First-principles data

According to r2SCAN, ZrGa3Al2 (Cmmm) has an unscreened Drude ħω_p of 5.61 eV, a minimum unscreened ħω_p over polarizations of 4.99 eV, a lowest volume plasmon energy Ep of 15.26 eV, a LSPR quality factor −ε′/ε″ (λ = 633 nm) of 0.18, a solar absorptance αs (opaque) of 32 % and a visible light transmittance of a 10 nm film of 14 %.
According to r²SCAN+rVV10, the (100) Mg(ClO₄)₂·2H₂O surface (No. 12) (top layer O, then O and 2 H, from the bulk band edges) has a surface EA of 1.99 eV.
According to r2SCAN, SbP₂O₇ (No. 14) has a magnetization M of 0.00 Bohr magnetons per atom.
At the HSE06 level, a pair made of beryllium on the gallium site and magnesium on the gallium site in monoclinic gallium sesquioxide (remark: the host may rearrange around Be_Ga–Mg_Ga(+1)) shows a donor level (0/+) above Ev of 0.59 eV and a donor level (0/+) below Ec of 3.59 eV.
According to r2SCAN, Tl₂BiNpO₈ (No. 65) has a distance between the nearest neptunium and oxygen atoms of 2.07 Å, a distance between the nearest bismuth and oxygen atoms of 2.14 Å and a distance between the nearest thallium and oxygen atoms of 2.22 Å.
At the HSE06 + SOC level, holes in YTa3O9 (P21/m) shows a 600 K Seebeck coefficient when doped to 1e+18 carriers per cubic centimeter of 804 μV/K, a 600 K Seebeck coefficient when doped to 1e+19 carriers per cubic centimeter of 605 μV/K, a 600 K Seebeck coefficient when doped to 1e+20 carriers per cubic centimeter of 407 μV/K and a 600 K Seebeck coefficient when doped to 1e+21 carriers per cubic centimeter of 210 μV/K.
At the r²SCAN+U level, KAgPuBr5 (C2/c) shows a depth of the other spin channel's band edge below the valence band maximum of 0.39 eV and a conduction band edge splitting ΔEc between spin channels of 1.70 eV.
At the r2SCAN level, L21 HoAu₂In shows a second-order elastic constant C11 of 123 GPa, a second-order elastic constant C12 of 97.3 GPa and a second-order elastic constant C44 of 37.7 GPa.
According to r²SCAN+D3(BJ), Cs₂Pd₃Se₄ (No. 69) has an average volume per atom of 28.3 Å³/atom.
At the PBEsol level, PbIrF₆ (No. 148) shows a computed band-gap energy of 0.00 eV.
According to r²SCAN+rVV10, C₂₀H₂₀N₂O₆ (No. 2) has an effective mass of electrons of 3.70 m₀.
According to PBE0, brannerite-type CeTi₂O₆ has a magnetization M of 0.00 Bohr magnetons per atom.